According to r2SCAN, CoGa₄Al in I4/mcm has a quadrupole coupling size (Ga) of 21.9 MHz, a highest NQR line (Ga) of 11.9 MHz, a field gradient Vzz (Al) of -4.99 ×10²¹ V/m², a field gradient's asymmetry (Al) of 0.00, a quadrupole coupling size (Al) of 17.7 MHz and a highest NQR line (Al) of 5.30 MHz.
According to r2SCAN, Ti₄Bi₃ in I4̄3d has a quadrupole coupling size (Bi) of 52.0 MHz and a highest NQR line (Bi) of 8.66 MHz.
At the r²SCAN+rVV10 level, Rb2LiNbTe4 in Fddd shows a quadrupole coupling size (Li) of 0.059 MHz, a highest NQR line (Li) of 0.030 MHz, a field gradient Vzz (Nb) of 1.81 ×10²¹ V/m², a field gradient's asymmetry (Nb) of 0.85, a quadrupole coupling size (Nb) of 14.0 MHz and a highest NQR line (Nb) of 2.19 MHz.
At the r2SCAN level, Mg₄ZnGa₂ in Cmcm shows a quadrupole coupling size (Ga) of 3.44 MHz and a highest NQR line (Ga) of 1.73 MHz.
According to r²SCAN+rVV10, CuInP₂Se₆ in P3̄1c has a quadrupole coupling size (In) of 25.4 MHz, a highest NQR line (In) of 4.23 MHz, a field gradient Vzz (P) of -0.71 ×10²¹ V/m², a field gradient's asymmetry (P) of 0.00, a field gradient Vzz (Se) of 42.3 ×10²¹ V/m² and a field gradient's asymmetry (Se) of 0.40.
At the r²SCAN+U level, 6H-Ba₃NiRu₂O₉ shows a quadrupole coupling size (Ru) of 10.7 MHz and a highest NQR line (Ru) of 3.18 MHz.
According to r²SCAN+rVV10, AlC₃NS₂Cl₅ in P1̄ has a quadrupole coupling size (N) of 4.27 MHz and a highest NQR line (N) of 3.26 MHz.
According to r²SCAN+U, RbKPuCl₆ in Cc has a quadrupole coupling size (K) of 0.954 MHz and a highest NQR line (K) of 0.533 MHz.
According to r²SCAN+rVV10, BaSbSe3 in P21/c has a quadrupole coupling size (Sb) of 129 MHz and a highest NQR line (Sb) of 36.0 MHz.
At the r2SCAN level, Cr₂MnZnN in Amm2 shows a quadrupole coupling size (Mn) of 53.9 MHz, a highest NQR line (Mn) of 16.0 MHz, a field gradient Vzz (Zn) of 1.03 ×10²¹ V/m², a field gradient's asymmetry (Zn) of 0.72, a quadrupole coupling size (Zn) of 3.03 MHz and a highest NQR line (Zn) of 0.840 MHz.
At the r²SCAN+rVV10 level, Na₂Hf(OH)₆ in R3̄ shows a quadrupole coupling size (Hf) of 193 MHz, a highest NQR line (Hf) of 41.3 MHz, a field gradient Vzz (O) of 12.4 ×10²¹ V/m², a field gradient's asymmetry (O) of 0.10, a quadrupole coupling size (O) of 7.67 MHz and a highest NQR line (O) of 2.30 MHz.
At the r²SCAN+U+rVV10 level, Li₂MnI₅ in Cm shows a quadrupole coupling size (Mn) of 9.95 MHz and a highest NQR line (Mn) of 2.97 MHz.
At the r2SCAN level, TiCoIrGe in I-4m2 shows a quadrupole coupling size (Co) of 52.3 MHz, a highest NQR line (Co) of 11.2 MHz, a field gradient Vzz (Ge) of 4.31 ×10²¹ V/m², a field gradient's asymmetry (Ge) of 0.00, a quadrupole coupling size (Ge) of 20.4 MHz and a highest NQR line (Ge) of 3.40 MHz.
According to r2SCAN, CuInSn₂ in R3m has a quadrupole coupling size (In) of 133 MHz and a highest NQR line (In) of 22.2 MHz.
According to r²SCAN+rVV10, C₁₄H₁₄MnN₂O₅S₂ in C2/c has a quadrupole coupling size (Mn) of 20.6 MHz, a highest NQR line (Mn) of 6.16 MHz, a field gradient Vzz (S) of -21.8 ×10²¹ V/m², a field gradient's asymmetry (S) of 0.85, a quadrupole coupling size (S) of 36.6 MHz and a highest NQR line (S) of 20.4 MHz.
According to r²SCAN+U, Na₂ZnMnO₄ in P2/m has a quadrupole coupling size (Mn) of 44.1 MHz and a highest NQR line (Mn) of 12.8 MHz.
According to r2SCAN, Ti₆NiSb₂ in P6̄2m has a quadrupole coupling size (Sb) of 77.1 MHz and a highest NQR line (Sb) of 23.1 MHz.
According to r2SCAN, ZrNb2Al in P4/mmm has a quadrupole coupling size (Nb) of 35.7 MHz, a highest NQR line (Nb) of 5.91 MHz, a field gradient Vzz (Al) of -0.37 ×10²¹ V/m², a field gradient's asymmetry (Al) of 0.00, a quadrupole coupling size (Al) of 1.33 MHz and a highest NQR line (Al) of 0.398 MHz.
At the r²SCAN+U level, LiLa₂MoO₆ in P2₁/c shows a quadrupole coupling size (La) of 56.7 MHz, a highest NQR line (La) of 12.1 MHz, a field gradient Vzz (Mo) of 8.44 ×10²¹ V/m², a field gradient's asymmetry (Mo) of 0.61, a quadrupole coupling size (Mo) of 4.49 MHz and a highest NQR line (Mo) of 1.27 MHz.
According to r2SCAN, Hf2BiSb in P4mm has a quadrupole coupling size (Sb) of 86.0 MHz and a highest NQR line (Sb) of 25.8 MHz.
At the r2SCAN level, Cs2VOF5 in I4mm shows a quadrupole coupling size (V) of 11.7 MHz, a highest NQR line (V) of 2.50 MHz, a field gradient Vzz (O) of -3.63 ×10²¹ V/m², a field gradient's asymmetry (O) of 0.00, a quadrupole coupling size (O) of 2.25 MHz and a highest NQR line (O) of 0.674 MHz.
At the r2SCAN level, ScNiZn₄ in C2/m shows a quadrupole coupling size (Ni) of 7.23 MHz and a highest NQR line (Ni) of 3.91 MHz.
According to r²SCAN+U+rVV10, CrI₂·2H₂O in C2/m has a quadrupole coupling size (O) of 10.2 MHz, a highest NQR line (O) of 2.92 MHz, a field gradient Vzz (H) of 3.70 ×10²¹ V/m², a field gradient's asymmetry (H) of 0.15, a quadrupole coupling size (H) of 0.256 MHz and a highest NQR line (H) of 0.201 MHz.
At the r²SCAN+rVV10 level, PuBr₂Cl₂ in Cmmm shows a quadrupole coupling size (Cl) of 8.22 MHz and a highest NQR line (Cl) of 4.58 MHz.
At the r²SCAN+U level, InVF₄ in C2/c shows a quadrupole coupling size (V) of 9.79 MHz and a highest NQR line (V) of 2.04 MHz.
At the r2SCAN level, Eu₂YbNbO₆ in P2₁/c shows a quadrupole coupling size (Nb) of 15.8 MHz and a highest NQR line (Nb) of 2.54 MHz.
According to r²SCAN+rVV10, Rb2PdI2Cl4 in I4/mmm has a quadrupole coupling size (I) of 2000 MHz, a highest NQR line (I) of 600 MHz, a field gradient Vzz (Cl) of 19.4 ×10²¹ V/m², a field gradient's asymmetry (Cl) of 0.01, a quadrupole coupling size (Cl) of 38.4 MHz and a highest NQR line (Cl) of 19.2 MHz.
At the r2SCAN level, NbIrIn in P6̄2m shows a quadrupole coupling size (In) of 221 MHz and a highest NQR line (In) of 36.8 MHz.
According to r2SCAN, LaEuPd₄Si₄ in P4/mmm has a quadrupole coupling size (Eu) of 39.5 MHz, a highest NQR line (Eu) of 11.9 MHz, a field gradient Vzz (Pd) of 1.29 ×10²¹ V/m², a field gradient's asymmetry (Pd) of 0.46, a quadrupole coupling size (Pd) of 20.6 MHz and a highest NQR line (Pd) of 5.96 MHz.
According to r2SCAN, Cs₂LiCu₃F₁₂ in R3̄m has a quadrupole coupling size (Li) of 0.018 MHz, a highest NQR line (Li) of 0.009 MHz, a field gradient Vzz (Cu) of -8.51 ×10²¹ V/m², a field gradient's asymmetry (Cu) of 0.01, a quadrupole coupling size (Cu) of 45.2 MHz and a highest NQR line (Cu) of 22.6 MHz.
According to r2SCAN, KLuS₂ in R3̄m has a quadrupole coupling size (Lu) of 341 MHz, a highest NQR line (Lu) of 73.1 MHz, a field gradient Vzz (S) of -0.30 ×10²¹ V/m², a field gradient's asymmetry (S) of 0.00, a quadrupole coupling size (S) of 0.498 MHz and a highest NQR line (S) of 0.249 MHz.
At the r2SCAN level, Mg₂ZnSe₂S in Cmc2₁ shows a quadrupole coupling size (S) of 6.18 MHz and a highest NQR line (S) of 3.47 MHz.